[DFT (r2SCAN)] orthorhombic Ta5VRu6 (Immm): calculated band gap = 0.00 eV
[r2SCAN+U] monoclinic Rb4Pu3O10 (P21/c): electrons per atom (filled shells, O 2p) = 4.6, band centre from the valence band top (filled shells, O 2p) = -3.19 eV
[DFT (r2SCAN)] Ca5AuZn2 (I4/mcm), (001) surface, ending in half a plane of Au over 2 Ca: outer atoms move out from slab middle (Au) = -0.99 Å
[DFT (r2SCAN)] tetragonal ordered Ba0.5Sr0.5MoO4 (I-4m2): vibrational free energy (50 K) = 63 meV/atom, vibrational free energy (100 K) = 60 meV/atom, vibrational free energy (200 K) = 45 meV/atom, vibrational free energy (298 K) = 23 meV/atom, vibrational free energy (600 K) = -83 meV/atom, vibrational free energy (1000 K) = -279 meV/atom